Calculated properties

Compound & Symmetry & Functional & Isochoric heat capacity C$_V$ at T = 50 K [J/(mol K)] & Isochoric heat capacity C$_V$ at T = 100 K [J/(mol K)] & Isochoric heat capacity C$_V$ at T = 200 K [J/(mol K)] & Isochoric heat capacity C$_V$ at T = 298 K [J/(mol K)] & Isochoric heat capacity C$_V$ at T = 600 K [J/(mol K)] & Isochoric heat capacity C$_V$ at T = 1000 K [J/(mol K)] \\
\hline
Ti$_2$Rh$_6$B & No. 225 & r²SCAN & 44.1 & 121.5 & 179.1 & 198.9 & 216.9 & 221.4 \\
Ca$_2$MnTa$_2$O$_8$ & No. 15 & r2SCAN+U & 44 & 110 & 203 & 251 & 302 & 316 \\
MgP$_2$O$_6$ & No. 15 & r²SCAN & 16.2 & 49.5 & 104.4 & 138.6 & 189.0 & 209.7 \\
MgZnSi$_2$O$_6$ & No. 15 & r²SCAN & 18 & 58 & 123 & 164 & 218 & 237 \\
MgHgSeS & No. 160 & r2SCAN+rVV10 & 34.8 & 62.0 & 85.6 & 92.8 & 98.0 & 99.2 \\
HgZnSe$_2$ & No. 122 & r2SCAN+rVV10 & 43.2 & 72.8 & 91.2 & 95.6 & 98.8 & 99.6 \\
P-Cu$_2$WS$_4$ & - & r2SCAN+rVV10 & 43.4 & 88.9 & 137.2 & 154.7 & 169.4 & 172.9 \\
OsSbS & No. 14 & r²SCAN & 13.5 & 36.9 & 59.4 & 66.9 & 72.6 & 74.1 \\
Al$_2$Te$_5$ & No. 87 & r2SCAN+rVV10 & 77.7 & 121.8 & 154.7 & 164.5 & 172.2 & 173.6 \\
YInO$_3$ & No. 185 & r²SCAN & 14.5 & 42.0 & 81.0 & 100.0 & 117.5 & 122.0 \\
AgHfO(PO$_4$) & No. 15 & r²SCAN & 36.8 & 72.0 & 116.0 & 142.4 & 177.6 & 190.4 \\
chalcopyrite ZnGeSb$_2$ & - & r2SCAN+rVV10 & 37.2 & 68.8 & 89.6 & 95.2 & 98.4 & 99.2 \\